At the r2SCAN level, Sc2MgAu4Al (R-3m) shows a color coordinate L* of 77, a CIELAB a* of 8, a CIELAB b* of 14 and a CIE 1976 a,b chroma of 16.
At the r2SCAN level, Sc2Mg3Cu2 (Cmmm) shows a color coordinate L* of 87, a CIELAB a* of 0.00, a CIELAB b* of 9 and a CIE 1976 a,b chroma of 9.
According to r2SCAN, hexagonal MgZnGa (P$\bar{6}$m2, #187) has a color coordinate L* of 92, a CIELAB a* of -5, a CIELAB b* of 10 and a CIE 1976 a,b chroma of 11.
At the r2SCAN level, orthorhombic Ca$_{3}$AgGa (Cmcm, #63) shows a color coordinate L* of 82, a CIELAB a* of 3, a CIELAB b* of 20 and a CIE 1976 a,b chroma of 20.
At the r2SCAN level, orthorhombic TiAsTe (Immm, #71) shows a color coordinate L* of 75, a CIELAB a* of 2, a CIELAB b* of -3 and a CIE 1976 a,b chroma of 4.
At the r2SCAN level, UIr2Si2 (I4/mmm) shows a color coordinate L* of 77, a CIELAB a* of 0.00, a CIELAB b* of 1 and a CIE 1976 a,b chroma of 1.
According to r2SCAN, tetragonal YbAgAuSi$_{2}$ (I$\bar{4}$m2, #119) has a color coordinate L* of 72, a CIELAB a* of 0.00, a CIELAB b* of 1 and a CIE 1976 a,b chroma of 1.
According to r2SCAN, LaRhPtIn (P-6m2) has a color coordinate L* of 77, a CIELAB a* of 0.00, a CIELAB b* of 1 and a CIE 1976 a,b chroma of 1.
At the r2SCAN level, orthorhombic Sr$_{3}$Ir$_{2}$Ga$_{9}$ (Immm, #71) shows a color coordinate L* of 77, a CIELAB a* of 1, a CIELAB b* of 3 and a CIE 1976 a,b chroma of 3.
According to r2SCAN, tetragonal EuRuGa (P4/nmm, #129) has a color coordinate L* of 74, a CIELAB a* of 0.00, a CIELAB b* of 0.00 and a CIE 1976 a,b chroma of 0.00.
At the r2SCAN+rVV10 level, monoclinic Ag$_{2}$Te$_{2}$S (C2/m, #12) shows a color coordinate L* of 56, a CIELAB a* of 6 and a CIE 1976 a,b chroma of 7.
According to r2SCAN, tetragonal SrRhCuGe$_{2}$ (I$\bar{4}$m2, #119) has a color coordinate L* of 64, a CIELAB a* of 10, a CIELAB b* of -12 and a CIE 1976 a,b chroma of 16.
At the r2SCAN level, Sc3N2 (R-3m) shows a color coordinate L* of 62, a CIELAB a* of 4, a CIELAB b* of 16 and a CIE 1976 a,b chroma of 17.
According to r2SCAN, Ba3Au9Sn2 (Immm) has a color coordinate L* of 83, a CIELAB a* of -1, a CIELAB b* of 7 and a CIE 1976 a,b chroma of 8.
According to r2SCAN, orthorhombic MgZrAgSn (Pmmm, #47) has a color coordinate L* of 74, a CIELAB a* of -1, a CIELAB b* of 1 and a CIE 1976 a,b chroma of 1.
At the r2SCAN+rVV10 level, monoclinic Y₄AuTe₂Se (P2/m) shows a color coordinate L* of 62, a CIELAB a* of 0.00, a CIELAB b* of 3 and a CIE 1976 a,b chroma of 3.
According to r2SCAN, tetragonal BaPtZnGe$_{2}$ (I$\bar{4}$m2, #119) has a color coordinate L* of 78, a CIELAB a* of -2, a CIELAB b* of 2 and a CIE 1976 a,b chroma of 3.
At the r2SCAN level, orthorhombic Ta$_{4}$W$_{3}$Pt (Pmmm, #47) shows a color coordinate L* of 83, a CIELAB a* of 0.00, a CIELAB b* of 7 and a CIE 1976 a,b chroma of 7.
According to r2SCAN, orthorhombic HfGaSi (Cmcm, #63) has a color coordinate L* of 75, a CIELAB a* of 0.00, a CIELAB b* of -8 and a CIE 1976 a,b chroma of 8.
According to r2SCAN, tetragonal SrMg$_{2}$Ni$_{2}$ (I4/mmm, #139) has a color coordinate L* of 84, a CIELAB a* of 0.00, a CIELAB b* of -2 and a CIE 1976 a,b chroma of 2.
At the r2SCAN level, rhombohedral Ca$_{2}$Pd$_{3}$In (R$\bar{3}$m, #166) shows a color coordinate L* of 81, a CIELAB a* of 9, a CIELAB b* of 6 and a CIE 1976 a,b chroma of 10.
At the r2SCAN level, cubic YPt$_{7}$ (Fm$\bar{3}$m, #225) shows a color coordinate L* of 83, a CIELAB a* of 0.00, a CIELAB b* of 10 and a CIE 1976 a,b chroma of 10.
According to r2SCAN, orthorhombic Mg$_{6}$AgGa$_{5}$ (Cmmm, #65) has a color coordinate L* of 88, a CIELAB a* of 0.00, a CIELAB b* of -3 and a CIE 1976 a,b chroma of 3.
According to r2SCAN, hexagonal La$_{3}$RuIn$_{3}$Ge$_{2}$ (P$\bar{6}$2m, #189) has a color coordinate L* of 77, a CIELAB a* of -1, a CIELAB b* of -3 and a CIE 1976 a,b chroma of 3.
According to r2SCAN, tetragonal ScAg$_{8}$Al$_{4}$ (I4/mmm, #139) has a color coordinate L* of 79, a CIELAB a* of 2, a CIELAB b* of 2 and a CIE 1976 a,b chroma of 3.
According to r2SCAN, orthorhombic Ca$_{2}$Pd$_{6}$SiP (Pmmn, #59) has a color coordinate L* of 74, a CIELAB a* of 1, a CIELAB b* of -2 and a CIE 1976 a,b chroma of 2.
At the r2SCAN level, SC16 GaAs shows a color coordinate L* of 74, a CIELAB a* of 0.00, a CIELAB b* of -3 and a CIE 1976 a,b chroma of 3.
At the r2SCAN level, monoclinic HfPd$_{2}$Au$_{4}$ (C2/m, #12) shows a color coordinate L* of 80, a CIELAB a* of 3, a CIELAB b* of -1 and a CIE 1976 a,b chroma of 3.
At the r2SCAN level, hexagonal Ba$_{5}$Ga$_{5}$Sn (P$\bar{6}$m2, #187) shows a color coordinate L* of 76, a CIELAB a* of 1, a CIELAB b* of 2 and a CIE 1976 a,b chroma of 3.
At the r2SCAN level, monoclinic Sc$_{4}$SnAsTe$_{2}$ (P2/m, #10) shows a color coordinate L* of 68, a CIELAB a* of 1, a CIELAB b* of 1 and a CIE 1976 a,b chroma of 1.
According to r2SCAN, tetragonal SrAu$_{6}$Al (P4/mmm, #123) has a color coordinate L* of 87, a CIELAB a* of -2, a CIELAB b* of 18 and a CIE 1976 a,b chroma of 18.
At the r2SCAN level, tetragonal Ca$_{2}$Ni$_{3}$CuGe$_{4}$ (P$\bar{4}$m2, #115) shows a color coordinate L* of 79, a CIELAB a* of 2, a CIELAB b* of 15 and a CIE 1976 a,b chroma of 15.